Simulation summary

Formula, Symmetry, Theory, Result
orthorhombic Mg3MnO4, "Cmmm, #65", "harmonic phonons (r2SCAN+U, with PBEsol+U's Born charges)", "upper limit over lower limit of the lowest-frequency gap in the r2SCAN+U phonon spectrum (set to 1 without a gap) 1; zero-point energy (r2SCAN+U) 67.2 meV/atom; S_vib (298 K, r2SCAN+U) 127.2 J/(mol K); harmonic lattice specific heat at T = 298 K at the r²SCAN+U level 154.4 J/(mol K); harmonic volumetric heat capacity at 298 K (r2SCAN+U) 3.279 MJ/(m³·K)"
triclinic Li4MoO5, "P-1, #2", "r2SCAN+U, harmonic", "upper limit over lower limit of the lowest-frequency gap in the r2SCAN+U phonon spectrum (set to 1 without a gap) 1; zero-point energy (r2SCAN+U) 72.5 meV/atom; S_vib (298 K, r2SCAN+U) 159 J/(mol K); harmonic volumetric heat capacity at 298 K (r2SCAN+U) 3.49 MJ/(m³·K)"